| Crystal | Space group | Theory | Remark | Mixing energy relative to K2BaMo2O8 and K2BaW2O8 in the R-3m structure [meV/atom] |
|---|---|---|---|---|
| WMoBaK2O8 | R3m, #160 | HSE06 hybrid DFT | doubtful: the cell and its end members may not have kept one structure | 0.122 |